Calculated properties

When orthorhombic Sr2Si5N8 (Pmn21, No. 31) is calculated with DFT-r2SCAN, the mean Bader charge (Sr) is 1.55 e, the mean Bader charge (Si) is 3.19 e and the mean Bader charge (N) is -2.38 e.
We ran DFT-r2SCAN on PdCu2Ga2 (C2/m) and found that its states at the Fermi level per eV per atom of its element (Pd 4d) is 0.15, its states at the Fermi level per eV per atom of its element (Cu 3d) is 0.086, its states at the Fermi level per eV per atom of its element (Ga 4s) is 0.061 and its states at the Fermi level per eV per atom of its element (Ga 4p) is 0.31.
We ran DFT-r2SCAN on triclinic Sr2(Se2O5)(SeO3) (P-1, No. 2) and found that its energy of formation is -1.8 eV/atom.
When rhombohedral LiYS2 (R-3m, No. 166) is calculated with DFT-r2SCAN, the mean longitudinal polar phonon is 44 meV.
When tetragonal La2Pd4InGe3 (P-4m2, No. 115) is calculated with DFT-r2SCAN, the unscreened plasma energy of free electrons is 4.38 eV, the least unscreened plasma energy over polarisations is 3.46 eV, the lowest plasmon is 12.83 eV, the plasmonic quality −ε1/ε2 at 633 nm is 0.21, the sunlight absorbed by an opaque piece is 40 % and the daylight through a 10 nm film is 36 %.
We ran r2SCAN+rVV10 shifted to the HSE06 gap on monoclinic CdRuCl6 (C2/m, No. 12) and found that its calculated onset above band gap is 0.04 eV, its onset of direct absorption at 10 per μm is 2.96 eV, its direct absorption at 589 nm is 1.6 per μm and its efficiency of an ideal solar cell 0.5 μm thick by direct absorption is 11.0 %.
When triclinic RbPuSn2Br8 (P-1, No. 2) is calculated with r2SCAN+U, the sizes of spin moments (with spin-orbit coupling, Pu) is 4.65 μB and the net spin moment (with spin-orbit coupling) is 4.86 μB per formula unit.
When orthorhombic TaO2Cl (tantalum dioxide chloride) (Cmcm, No. 63) is calculated with r2SCAN+rVV10, the layer thickness between outermost nuclei is 6.64 Å, the layer spacing in the crystal is 9.06 Å and the shortest contact between layers is 3.59 Å.
We ran DFT-r2SCAN on the (10-10) surface of Sr3CrTi2O9 (P-3m1) (ending in half a plane of O over SrTiO) and found that its outer atoms move out from slab middle (O) is 0.35 Å.
When hexagonal V4AuAlB2 (P-6m2, No. 187) is calculated with DFT-r2SCAN, the elastic constant C33 is 309.9 GPa, the elastic constant C44 is 98.00 GPa, the Poisson's ratio (Hill average) is 0.266, the longitudinal speed of sound in a polycrystal is 6.410 km/s, the transverse speed of sound in a polycrystal is 3.621 km/s and the elastic Debye temperature is 514.8 K.
When orthorhombic IrBe2 (Cmcm, No. 63) is calculated with DFT-r2SCAN, the states at Fermi level with spin-orbit coupling is 0.19 per eV per atom and the cohesive energy with spin-orbit coupling is 5.26 eV/atom.
When cubic K2TcCl6 (potassium hexachlorotechnetate(IV)) (Fm-3m, No. 225) is calculated with r2SCAN+rVV10, the volume is 25 Å³/atom.
When Ba2TiRuO6 (P4/mmm) is calculated with DFT-PBEsol, the lowest optical phonon at the zone centre (negative if imaginary) is 66.55 cm⁻¹.
When PuRuSi (Pnma) is calculated with DFT-r2SCAN, the resistivity times mean free path along worst axis is 95.3 ×10⁻¹⁶ Ω m².
When trigonal Ca2RuZn6 (P-3m1, No. 164) is calculated with DFT-r2SCAN (remark: metallic, and in good metals electrons carry most of the heat), the electronic thermal conductivity by Wiedemann Franz at 300 K is 19 W/(m K), the bulk over shear modulus is 2.45, the longitudinal sound speed is 4.28 km/s, the transverse sound speed is 2.20 km/s, the mean sound speed is 2.46 km/s, the Debye temperature is 280 K and the minimum lattice thermal conductivity is 0.70 W/(m K).
When cubic LiGdPdSn (F-43m, No. 216) is calculated with DFT-r2SCAN, the energy above hull is 0.0 meV/atom, the cohesive energy is 4.05 eV/atom, the density is 8.39 g/cm³ and the formation energy with spin-orbit coupling is -0.815 eV/atom.